Calculated properties

Calculations on Na<sub>2</sub>Cm<sub>2</sub>Ti<sub>3</sub>O<sub>10</sub> in #139 with DFT (r2SCAN) yield a principal component of the electric field gradient at the sodium site of -0.68 ×10²¹ V/m², an EFG asymmetry parameter η at the Na site of 0.00, a Na quadrupolar coupling constant C<sub>Q</sub> (absolute value) of 1.71 MHz and a highest NQR transition frequency for Na of 0.854 MHz. Calculations on ZnCoO(PO4) in P-1 with r2SCAN+U yield a principal component of the electric field gradient at the zinc site of -7.14 ×10²¹ V/m², an EFG asymmetry parameter η at the Zn site of 0.78, a Zn quadrupolar coupling constant C<sub>Q</sub> (absolute value) of 21.1 MHz, a highest NQR transition frequency for Zn of 5.78 MHz, a principal component of the electric field gradient at the phosphorus site of -2.06 ×10²¹ V/m² and an EFG asymmetry parameter η at the P site of 0.46.